Computed values

Formula; Space group; Functional; Remark; Total spin moment [μB per formula unit]
GaSiAs; Imm2; r²SCAN; -; 0.00
Ni2AuAg; No. 12; GGA-PBE; another spin order may be lower; 0.84
LaFeCN; No. 129; r²SCAN; -; 1.91
CsRb2CrCl8; No. 10; r2SCAN+U+rVV10; -; 0.19
LaIr; No. 225; GGA-PBE; -; 0.00
Ca2LaMg; P4mm; r²SCAN; -; 1.33
Ag3Sb; No. 59; r²SCAN; -; 0.00
Fe2Pd5; No. 15; r²SCAN; -; 8.20
Cu24P7NSe16S16; No. 8; HSEsol; -; 0.00
GdMnO3; No. 62; optB86b-vdW; -; 3.0
CuMn2O4; No. 12; r²SCAN; the magnetic order is undecided; 0.02
LuGa3O6; C2/c; r²SCAN; -; 0.00